Cr1 Sb2 Zr5 [I4/mcm] / r2SCAN / conventional cell volume: 692.8 Å³ / number of atoms in the cell: 32
Ag7Cd [Fmmm] / r2SCAN / volume of the unit cell (32 atoms): 563.0 Å³